First-principles data

We ran r2SCAN+U on orthorhombic BiFe2O5 (space group Pbam) and found that its magnetic moment is 0.00 μB/formula unit.
When Mo6Fe7 μ phase is calculated with GGA-PBEsol (remark: the magnetic order is undecided), the magnetic moment is 3.24 μB/formula unit.
We ran r2SCAN+rVV10 on orthorhombic Sr2MnAs2 (space group Cmc2_1) and found that its magnetic moment is 0.00 μB/formula unit.
When monoclinic K2Mn3Cl8 (space group C2/m) is calculated with r2SCAN+U+rVV10, the magnetic moment is 0.00 μB/formula unit.
We ran r²SCAN on hexagonal BaAu3 (space group P6/mmm) and found that its magnetic moment is 0.00 μB/formula unit.
When rocksalt HfC is calculated with GGA-PBEsol, the magnetic moment is 0.00 μB/formula unit.
When hexagonal Li2Rh3PdBi3 (space group P6_3/mcm) is calculated with r2SCAN+rVV10, the magnetic moment is 0.00 μB/formula unit.
When tetragonal NpCuPO (space group P4/nmm) is calculated with GGA-PBEsol (remark: other calculations of this phase find no net moment), the magnetic moment is 3.04 μB/formula unit.
When tetragonal LaMnSnF (space group P4/nmm) is calculated with r2SCAN+rVV10, the magnetic moment is 0.00 μB/formula unit.
We ran r2SCAN+rVV10 on rhombohedral HgSn2As2 (space group R-3m) and found that its magnetic moment is 0.00 μB/formula unit.
We ran GGA-PBEsol on cubic Au2CoSn (space group Fm-3m) (remark: another spin order may be lower) and found that its magnetic moment is 1.45 μB/formula unit.
We ran r²SCAN on hexagonal CdTe and found that its magnetic moment is 0.00 μB/formula unit.
When TbZrPt6 (space group P4/mmm) is calculated with r²SCAN (remark: 4f moments left out), the magnetic moment is 0.00 μB/formula unit.
When hexagonal Ba2Au (space group P6_3mc) is calculated with r2SCAN+rVV10, the magnetic moment is 0.00 μB/formula unit.
We ran r²SCAN on monoclinic Na2SrNiF6 (space group Pc) (remark: the magnetic order is undecided) and found that its magnetic moment is 2.0 μB/formula unit.
We ran r2SCAN+rVV10 on monoclinic MgAs2 (space group C2/m) and found that its magnetic moment is 0.00 μB/formula unit.
We ran GGA-PBEsol on orthorhombic Ti2FeSn3 (space group Cmmm) (remark: not the ground state) and found that its magnetic moment is 1.01 μB/formula unit.
We ran HSE06+D3 on monoclinic NaVSi2O6 (space group C2/c) (remark: in its own antiferromagnetic order) and found that its magnetic moment is 0.00 μB/formula unit.
When monoclinic Au2PuCl6 (space group C2/c) is calculated with r2SCAN+rVV10, the magnetic moment is 4.18 μB/formula unit.
When monoclinic LiZnGaSe3 (space group Cm) is calculated with r2SCAN+rVV10, the magnetic moment is 0.00 μB/formula unit.
We ran r²SCAN on Co3Ni5 (space group P-6m2) and found that its magnetic moment is 9.35 μB/formula unit.
We ran PBE0 on scheelite ScVO4 and found that its magnetic moment is 0.00 μB/formula unit.
We ran r2SCAN+rVV10 on orthorhombic Al7As4PS3 (space group Pmc2_1) and found that its magnetic moment is 0.00 μB/formula unit.
When monoclinic Mn2CrSbS6 (space group C2/c) is calculated with r2SCAN+rVV10 (remark: the magnetic order is undecided), the magnetic moment is 7.0 μB/formula unit.